{"compound": "BaB₂S", "space_group": "P4/mmm, No. 123", "method": "r2SCAN+rVV10", "conventional cell volume [Å³]": 227.9, "number of formula units Z": 3}
{"compound": "Ti₃AuN", "space_group": "Pm3̄m, No. 221", "method": "LDA", "conventional cell volume (5 atoms) [Å³]": 66.87}
{"compound": "Bi₃SbS₂Se₂Te₂", "space_group": "Pm, No. 6", "method": "r2SCAN+D3(BJ)", "conventional cell volume [Å³]": 297.6, "number of atoms in the cell": 10, "volume per atom [Å³]": 29.76}
{"compound": "PbHfSi₃O₉", "space_group": "P6̄c2, No. 188", "method": "BLYP", "conventional cell volume [Å³]": 404.6, "number of formula units Z": 2, "volume per atom [Å³]": 14.45}
{"compound": "Mg₃ZnSi₂O₈", "space_group": "P3̄m1, No. 164", "method": "PET-OMat-S+D3(BJ) (machine-learned potential)", "conventional cell volume [Å³]": 147.5, "number of formula units Z": 1}
{"compound": "Zn₃TeSe₂", "space_group": "I2₁2₁2₁, No. 24", "method": "Stillinger-Weber (force field)", "conventional cell volume [Å³]": 563.0, "number of formula units Z": 4, "volume per atom [Å³]": 23.46}
{"compound": "CaAgFeF6", "space_group": "R-3", "method": "r²SCAN", "conventional cell volume (hexagonal axes) [Å³]": 835.9, "number of formula units Z": 6}
{"compound": "Ti6C2N", "space_group": "C2/m", "method": "r²SCAN", "conventional cell volume [Å³]": 232.9, "number of atoms in the cell": 18}
{"compound": "TbAg₂Ga", "space_group": "Fm3̄m, No. 225", "method": "PBEsol", "conventional cell volume [Å³]": 306.2, "number of formula units Z": 4}
{"compound": "Ti₃Te₄", "space_group": "C2/m, No. 12", "method": "MACE-MPA-0 (machine-learned potential)", "conventional cell volume (14 atoms) [Å³]": 343.6, "volume per atom [Å³]": 24.55}
{"compound": "ThBN", "space_group": "Cmcm, No. 63", "method": "r²SCAN", "conventional cell volume [Å³]": 161.6, "number of formula units Z": 4}
{"compound": "GaAl₅P₆", "space_group": "P3m1, No. 156", "method": "SevenNet-l3i5 (machine-learned potential)", "conventional cell volume (Z = 1) [Å³]": 250.2}